Simulation summary

We ran PET-OMAD-S (machine-learned potential) on TiAl (I41/amd) and found that its frequency of the lowest Γ-point optical mode (negative values denote imaginary frequencies) is 175.0 cm⁻¹, its linear CTE α_avg (300 K) is 11.33 ×10⁻⁶ K⁻¹, its basal-plane linear expansion coefficient α_⊥ at room temperature is 12.20 ×10⁻⁶ K⁻¹, its linear expansion coefficient α_∥c at room temperature is 9.603 ×10⁻⁶ K⁻¹, its Grüneisen γ(300 K) is 1.535 and its constant-pressure heat capacity (Cp) at room temperature is 45.42 J/(mol K). In the lab, TiAl (L1_0, P4/mmm) shows a linear thermal expansion coefficient of 11 10⁻⁶/K. In the lab, TiAl (P4/mmm) shows a linear thermal expansion coefficient of 11.43 10⁻⁶/K (293 to 1343 K) and a heat capacity of 49.24 J/(mol K) (298 K).
When Li4Pd7Ge6 (Im-3m, No. 229) is calculated with a learned potential, quasi-harmonic to first order, at constant pressure, on a structure that the potential relaxed and DFT didn't, the constant-pressure heat capacity at room temperature from a machine-learning potential is 400 J/(mol K).